Simulation summary

r2SCAN+SOC gives negative charge carriers (e⁻) in Ba2PdF6 (Cmce) (remark: The electrons are so heavy that they may hop rather than move in bands, which the calculation assumes) a Seebeck coefficient at 900 K (doping 1e+18 per cm³) of -810 μV/K, a Seebeck coefficient at 900 K (doping 1e+19 per cm³) of -612 μV/K, a Seebeck coefficient at 900 K (doping 1e+20 per cm³) of -413 μV/K and a Seebeck coefficient at 900 K (doping 1e+21 per cm³) of -208 μV/K.